First-principles data

At the r2SCAN level, Y₂NiRh₃Ge₄ (space group P-4m2) shows an energy of formation of -0.82 eV per atom.
At the r2SCAN level, AgAuGa₂O₄ (space group P-6m2) shows an energy of formation of -1.38 eV per atom.
According to r2SCAN, La₂NiCuAl₆ (space group I4₁md) has an energy of formation of -0.54 eV per atom.
According to HSE06, Lu₂BiO₂ (space group I4/mmm) (remark: doubtful: it includes the strain energy of another functional's geometry) has an energy of formation of -2.79 eV per atom.
According to OFR2, HfZr3C2As2 (space group P3m1) (remark: doubtful: it includes the strain energy of another functional's geometry) has an energy of formation of -1.14 eV per atom.
According to r2SCAN, TbCoC (space group P4₂/mmc) has an energy of formation of -0.38 eV per atom.
According to PBEsol, SrMg₃SiN₄ (space group I4₁/a) has an energy of formation of -1.09 eV per atom.
According to r²SCAN+rVV10, Au₃In (space group P6₃/mmc) has an energy of formation of -0.14 eV per atom.